First-principles data

optB88-vdW run on cesium rubidium iridium selenide CsRb₂Ir₃Se₆ [No. 8] (remark: doubtful) finished: electron effective mass = 0.35 electron masses
r²SCAN run on Y2O2Te [I4/mmm] finished: bulk modulus = 86 GPa
HSE06+D3(BJ) run on F₂O₆P₂Sn [No. 147] finished: theoretical band gap = 6.63 eV
r2SCAN+rVV10 with HSE06 band edges run on magnesium cadmium sulfide MgCd₄S₅ [No. 160], S-site N, at (0, 0, 0.35), Wyckoff 3a (remark: further charges may be stable) finished: transition level above valence band (0/-1) = 0.57 eV, transition level below conduction band (0/-1) = 1.82 eV
r2SCAN+rVV10 and PBEsol+U run on zinc manganese indium sulfide ZnMnIn₄S₈ [No. 8] finished: elastic constant (C44) = 27.9 GPa, elastic constant (C55) = 13.7 GPa, elastic constant (C66) = 12.0 GPa, elastic constant (C15) = 0.9 GPa, elastic constant (C25) = 1.7 GPa, elastic constant (C35) = -7.9 GPa
r2SCAN+rVV10 run on cesium lead iodide dibromide [No. 127] finished: field gradient Vzz (Cs) = 4.22 ×10²¹ V/m², field gradient's asymmetry (Cs) = 0.59, quadrupole coupling size (Cs) = 0.350 MHz, highest NQR line (Cs) = 0.072 MHz, field gradient Vzz (Pb) = -0.31 ×10²¹ V/m², field gradient's asymmetry (Pb) = 0.00
r2SCAN+SOC run on calcium zirconium trioxide [No. 63], positive charge carriers (holes) finished: Seebeck coefficient at 600 K (doping 1e+18 per cm³) = 827 μV/K, Seebeck coefficient at 600 K (doping 1e+19 per cm³) = 629 μV/K, Seebeck coefficient at 600 K (doping 1e+20 per cm³) = 431 μV/K, Seebeck coefficient at 600 K (doping 1e+21 per cm³) = 242 μV/K
r2SCAN+rVV10 run on yttrium zinc nickel selenide Y₂ZnNiSe₅ [No. 160] finished: density = 5.19 g/cm³, energy above competing phases = 97 meV/atom, cohesive energy = 4.58 eV/atom, states at Fermi level = 0.19 per eV per atom
r²SCAN run on cadmium tin oxide Cd₂Sn₃O₈ [No. 12], at 3 GPa finished: longest distance from Cd to its first shell of neighbours = 2.385 Å, change in volume = -2.584 %
r²SCAN run on Au2AgAl [I4/mmm] finished: reflectance (450 nm) = 63 %, reflectance (550 nm) = 67 %, reflectance (633 nm) = 71 %, reflectance (650 nm) = 72 %
r2SCAN+rVV10 run on sulfur(VI) oxide [No. 40] finished: gap slope with pressure = 8.6 meV/GPa, theoretical gap slope with log volume = -0.16 eV, theoretical least direct gap slope with log volume = -0.97 eV, hydrostatic bulk modulus = 18.2 GPa
r2SCAN+rVV10 run on amorphous (ZrO₂)₀.₇₀₁(La₂O₃)₀.₂₉₉ (remark: a learned potential made the glass) finished: mean Born charge (La) = 4.22 e, mean Born charge (O) = -2.62 e, mean Born charge (Zr) = 4.99 e